Calculated properties

We ran r2SCAN+rVV10 on orthorhombic MoO3 (molybdenum(VI) oxide) (space group Cmcm, #63) (-2% uniaxial strain parallel to [100]) and found that its energy relative to the unstrained cell is 7.209 meV/atom and its uniaxial stress, positive in tension is -9.038 GPa.
We ran MACE-MPA-0+D3(BJ) (machine-learned potential) on monoclinic SnWMoS6 (space group Cm, #8) (-1% uniaxial strain parallel to [010]) and found that its energy relative to the unstrained cell is 1.121 meV/atom and its uniaxial stress, positive in tension is -1.837 GPa.
We ran r2SCAN+rVV10 on monoclinic LaYbH2O4 (space group Pm, #6) ((100) biaxial strain, ε∥ = -2.4%, ε⊥ = 0) (remark: 4f levels left out) and found that its energy relative to the unstrained cell is 12.12 meV/atom and its mean in-plane stress, positive in tension is -6.842 GPa.
When trigonal NaInSnF6 (space group P312, #149) (+1% (0001) biaxial strain) is calculated with SevenNet-0 (machine-learned potential), the energy relative to the unstrained cell is 0.534 meV/atom and the mean in-plane stress, positive in tension is 0.456 GPa.
We ran HSE on rhombohedral Be2BO3H (space group R-3c, #167) (+3% (0001) biaxial strain) (remark: doubtful: two programs disagree under PBEsol) and found that its energy relative to the unstrained cell is 21.25 meV/atom.
We ran r2SCAN+D3(BJ)-ATM on 3R-ZIS ((0001) biaxial strain, ε∥ = +1.5%, ε⊥ = 0) and found that its energy relative to the unstrained cell is 4.904 meV/atom and its mean in-plane stress, positive in tension is 2.231 GPa.
When CrB-type YGe (space group Cmcm) (-3.6% uniaxial strain along [100], other dimensions held) is calculated with GGA-PBEsol (remark: doubtful), the energy relative to the unstrained cell is 15.30 meV/atom.
When 4H-silicon carbide ((10-10) biaxial strain, ε∥ = +3%, ε⊥ = 0) is calculated with OFR2, the energy relative to the unstrained cell is 30.18 meV/atom and the mean in-plane stress, positive in tension is 15.08 GPa.
When HfZrO4 (space group Pmn21) (-3% uniaxial strain along [100]) is calculated with r²SCAN, the energy relative to the unstrained cell is 8.233 meV/atom and the uniaxial stress, positive in tension is -8.928 GPa.
When Cd3Zn4Se7 (space group R3m) (-1% biaxial strain in the (0001) plane) is calculated with MACE-MPA-0+D3(BJ) (machine-learned potential), the energy relative to the unstrained cell is 1.526 meV/atom and the mean in-plane stress, positive in tension is -0.984 GPa.
We ran r²SCAN on tetragonal MgCdSi2P4 (space group I-4, #82) (-2.4% (001) biaxial strain) and found that its energy relative to the unstrained cell is 7.856 meV/atom and its mean in-plane stress, positive in tension is -2.565 GPa.
We ran optB88-vdW on hexagonal BaCaAs2 (space group P-6m2, #187) (+1% uniaxial strain parallel to [1-100]) and found that its energy relative to the unstrained cell is 0.544 meV/atom and its uniaxial stress, positive in tension is 0.557 GPa.